Calculated properties

* ThAu2In (Fm-3m): DFT-r2SCAN incompressibility 111 GPa
* Ta₂VC₂ (R-3m): DFT-r2SCAN incompressibility 271 GPa
* MgTi₃O (P4/mmm): DFT-r2SCAN incompressibility 119 GPa
* Mg₂Hf₃Ta₂N₈H₂ (R-3m): DFT-r2SCAN incompressibility 129 GPa
* Ca₄Al₆WO₁₆ (I-43m): rev-vdW-DF2 incompressibility 84 GPa [lab value: Ca4Al6WO16 (sodalite type): bulk modulus = 59 GPa]
* Hf₂SiNi₄Ge₄ (Immm): MACE-MPA-0 (machine-learned potential) incompressibility 136 GPa
* spinel-type K₂Hg(CN)₄: r2SCAN+D4 incompressibility 18 GPa
* BaVI₄ (P2/m): r2SCAN+D3(BJ) incompressibility 14 GPa
* LiRh₂Mg (Fm-3m): optB86b-vdW incompressibility 113 GPa
* NbSbO₄ (Pna2₁): DFT-r2SCAN incompressibility 72 GPa
* Ti5Si3B (P63/mcm): DFT-r2SCAN incompressibility 160 GPa
* SrWN3 (C2/m): DFT-r2SCAN incompressibility 103 GPa
* Ca₂ZnMoO₆ (P2₁/c): DFT-r2SCAN incompressibility 155 GPa
* Sc₅S₂ (C2/c): DFT-r2SCAN incompressibility 76 GPa
* Ba7Ir(BO3)6 (R-3): DFT-r2SCAN incompressibility 72 GPa
* SmRh₄B₄ (P4₂/nmc): DFT-r2SCAN incompressibility 241 GPa